## Y2Ag2Te3Se [Cm]
PET-MAD-S 1.6 (machine-learned potential) results
unit-cell volume: 454.8 Å³
number of formula units Z: 2

## β-disilver telluride [P21/c]
MACE-MPA-0 (machine-learned potential) results
unit cell volume (12 atoms): 282.4 Å³
volume per atom: 23.54 Å³

## Sn2Zn2Se3Te [Cm]
GGA-PBEsol results
cell volume V: 434.2 Å³
number of atoms in the cell: 16
volume per atom: 27.13 Å³

## body-centered cubic molybdenum
PET-OMat-S (machine-learned potential) results
unit cell volume: 31.58 Å³
number of atoms in the cell: 2

## Ba2NiIr3Sn4 [P-4m2]
r²SCAN results
conventional cell volume: 232.0 Å³
number of atoms in the cell: 10

## intermetallic ZrAgCu4 [F-43m]
AM05 results
volume of the conventional unit cell: 327.8 Å³
number of atoms in the cell: 24
volume per atom: 13.66 Å³

## CrMn2Pt [Fm-3m]
GGA-PBEsol results
remark: doubtful
unit cell volume (Z = 4): 210.1 Å³

## TiPtGeSi [Pm]
SevenNet-0 (machine-learned potential) results
unit cell volume: 131.1 Å³
number of atoms in the cell: 8
volume per atom: 16.39 Å³